According to rev-vdW-DF2, Ni2SSe2 (space group R-3m) has a unit cell volume (hexagonal axes) of 240.6 Å³ and a number of formula units Z of 3.
At the r2SCAN meta-GGA level, Ca3Ga4Ni2 (space group C2/m) shows a unit cell volume of 365.1 Å³ and a number of atoms in the cell of 18.
According to r2SCAN meta-GGA, IrO2 (space group P42/mnm) has a unit cell volume (6 atoms) of 63.66 Å³ and a volume per atom of 10.61 Å³.
At the DFT (PBEsol) level, Si4Ta3 (space group I4/mmm) shows a unit cell volume (14 atoms) of 210.1 Å³.
At the r2SCAN meta-GGA level, LaAgAsF (space group P4/nmm) shows a conventional cell volume of 153.2 Å³ and a number of atoms in the cell of 8.
At the optPBE-vdW level, Al2LaMg (space group P4/mmm) shows a unit cell volume of 96.34 Å³ and a number of formula units Z of 1.
According to EAM (force field), Al3CuW4 (space group P3m1) has a volume of the unit cell of 134.6 Å³ and a number of formula units Z of 1.
According to r2SCAN meta-GGA, beryllium phosphide (space group P4_2/nmc) has a conventional cell volume of 528.4 Å³ and a number of atoms in the cell of 40.
At the r2SCAN meta-GGA level, MnO7SbY2 (space group Imma) shows a volume of the unit cell (44 atoms) of 534.2 Å³.
According to r2SCAN meta-GGA, YIrCd2 (space group Cmcm) has a unit cell volume (Z = 4) of 342.9 Å³.
At the DFT (PBE) level, GePtSi3Ti3 (space group Pm) shows a volume of the conventional unit cell (Z = 1) of 128.7 Å³.
At the r2SCAN meta-GGA level, GeSi7W4 (space group Imm2) shows a conventional cell volume of 326.9 Å³ and a number of formula units Z of 2.
At the DFT (PBEsol) level, BaCaF2 (space group R-3m) shows a volume of the unit cell (hexagonal axes) of 306.2 Å³ and a number of formula units Z of 3.
According to DFT (PBE), cuprous oxide (space group Pn-3m) has a unit-cell volume of 79.68 Å³ and a number of atoms in the cell of 6.
According to r²SCAN+rVV10, GaMgRb2Sb2 (space group Ibam) has a cell volume (Z = 4) of 798.7 Å³ and a volume per atom of 33.28 Å³.
According to r²SCAN+rVV10, ClH2NRb2 (space group Pmmn) has a conventional cell volume (12 atoms) of 225.0 Å³.
According to r2SCAN meta-GGA, Cu5Pd4 (space group Immm) has a cell volume (Z = 2) of 235.7 Å³.
According to DFT (PBEsol), Cu4OSe (space group P-43m) has a conventional cell volume (Z = 1) of 101.2 Å³.
At the r2SCAN meta-GGA level, AlPd5Zn2 (space group I4/mmm) shows a unit-cell volume (Z = 2) of 227.6 Å³.
According to r²SCAN+U, trivanadium pentoxide (space group P2_1/c) has a unit-cell volume (32 atoms) of 359.0 Å³ and a volume per atom of 11.22 Å³.
At the r2SCAN meta-GGA level, ZrTiN2 (space group Cmmm) shows a volume of the unit cell of 347.7 Å³, a number of atoms in the cell of 32 and a volume per atom of 10.87 Å³.
According to DFT (PBEsol), Sc4SnSe3 (space group Cmmm) has a cell volume of 333.9 Å³, a number of formula units Z of 2 and a volume per atom of 20.87 Å³.
At the r2SCAN meta-GGA level, Pt2Te (space group P6_3/mmc) shows a cell volume (6 atoms) of 117.4 Å³.
According to DFT (PBEsol), Mn3W5 (space group I4/mmm) (remark: doubtful) has a volume of the conventional unit cell (Z = 2) of 221.1 Å³.
At the vdW-DF3-opt2 level, IrKTe2 (space group P6_3/mmc) shows a volume of the unit cell of 225.5 Å³ and a number of formula units Z of 2.
According to r2SCAN meta-GGA, As2LaO2Pd2Pu (space group P4mm) has a cell volume of 143.4 Å³ and a number of atoms in the cell of 8.
According to HSE06 hybrid DFT, Hg2O8Te2W (space group C2/c) has a unit-cell volume of 1286 Å³ and a number of formula units Z of 4.
According to DFT (PBEsol), Al4PAsSb2 (space group R3m) has a volume of the conventional unit cell (hexagonal axes) of 605.7 Å³ and a number of formula units Z of 3.
According to PET-OMat-S (machine-learned potential), GaIn2P3 (space group P3m1) has a unit cell volume of 147.5 Å³ and a number of formula units Z of 1.
According to HSE06 hybrid DFT, Bi3In5SnTe (space group P1) has a cell volume (10 atoms) of 376.9 Å³ and a volume per atom of 37.69 Å³.
According to r²SCANh, AuO24Sn7Sr8 (space group P-1) has a cell volume V of 526.4 Å³ and a number of atoms in the cell of 40.
At the rVV10 level, As2STe2 (space group C2/m) shows a volume of the conventional unit cell (Z = 2) of 268.2 Å³ and a volume per atom of 26.82 Å³.